Simulation summary

DFT (r2SCAN) predicts that In1 S2 Tl1 (space group R-3m, rhombohedral) has a total magnetic moment of 0.00 μB/formula unit.

PBE+D3 gives hexagonal CuS a magnetic moment per formula unit of 0.00 μB.

DFT (r2SCAN) gives C6 Mo1 Sc1 Ti2 W2 (space group R3m, rhombohedral) a total magnetic moment of 0.00 μB/formula unit.

r2SCAN+rVV10 gives θ-Al2O3 a magnetic moment of 0.00 μB/formula unit.

DFT (r2SCAN) predicts that B4 Co4 Mg1 Ti1 (space group P4/mmm, tetragonal) has a total magnetic moment per formula unit of 0.00 μB.

r2SCAN+U gives Co1 Cs1 K2 O4 (space group I-42m, tetragonal) a magnetic moment of 0.00 μB/formula unit.

r2SCAN+U+rVV10 gives Al2VBr8 (space group C2/m) a total magnetic moment per formula unit of 0.00 μB.

hybrid DFT (HSE06) gives Ni1 O3 Sn1 (space group R3c, rhombohedral) a total spin moment per formula unit of 0.00 μB.

DFT (r2SCAN) predicts that Ca11 Fe2 N10 (space group Cm, monoclinic) (remark: the magnetic order is undecided) has a net moment of 0.00 μB per formula unit.

r2SCAN+rVV10 gives As24 Ga31 Sb8 Tc1 (space group R3m, rhombohedral) a total spin moment per formula unit of 0.00 μB.

r2SCAN+rVV10 predicts that Cs2 F6 Hg1 Mg1 (space group Fm-3m, cubic) has a net magnetic moment of 0.00 μB/formula unit.

vdW-DF-cx gives In2 S2 Se2 Zn1 (space group C2, monoclinic) a total magnetic moment of 0.00 μB per formula unit.

DFT (r2SCAN) predicts that Co2 Ge1 Mg2 (space group P4/mbm, tetragonal) (remark: doubtful; other calculations of this phase find no net moment) has a total magnetic moment of 0.96 μB/formula unit.

hybrid DFT (HSE06) gives B35 FeGe (remark: other calculations of this phase find no net moment) a total magnetic moment of 2.40 μB per formula unit.

DFT (r2SCAN) predicts that Be3 Pd1 Rh3 (space group I4mm, tetragonal) has a total spin moment of 0.00 μB/formula unit.

r2SCAN+rVV10 gives As1 Cr1 Se4 Zr2 (space group P3m1, trigonal) a net magnetic moment of 0.09 μB per formula unit.

r2SCAN+U gives Ni2 O5 Sc2 (space group P-3, trigonal) a net moment of 0.00 μB per formula unit.

hybrid DFT (HSE06) predicts that strontianite (SrCO3) has a magnetic moment of 0.00 μB/formula unit.

HSE06+D3 predicts that BaFe12O19 (space group P63/mmc) (remark: D3 may have made this false) has a total spin moment per formula unit of 20.00 μB.

DFT (LDA) predicts that Ba2 Hg2 I2 O3 (space group C2/m, monoclinic) has a total spin moment per formula unit of 0.00 μB.

PBE0 predicts that F6 K1 Sb1 (space group F-43m, cubic) has a magnetic moment per formula unit of 0.00 μB.

DFT (r2SCAN) gives BaBe2Sb2 (space group P-3m1) a net magnetic moment of 0.00 μB per formula unit.

DFT-PBE predicts that Mn2OSe (space group R-3m) (remark: another spin order may be lower) has a total magnetic moment per formula unit of 8.10 μB.

DFT (LDA) predicts that FeCo3B4 (space group Pm) has a magnetic moment of 0.82 μB/formula unit.